Simulation summary

According to PET-OMat-S (machine-learned potential), TiMn2 (I4/mmm) has a cell volume V (Z = 2) of 74.40 Å³. According to r2SCAN+rVV10, In4ZnCd4Cu4Li2GeSe16 (#25) has a volume of the conventional unit cell (32 atoms) of 794.9 Å³. At the HSEsol level, BiSrLi (#62) shows a volume of the unit cell of 336.4 Å³ and a number of atoms in the cell of 12. According to r2SCAN meta-GGA, GdTiSi (P4/nmm) has a cell volume (6 atoms) of 126.0 Å³.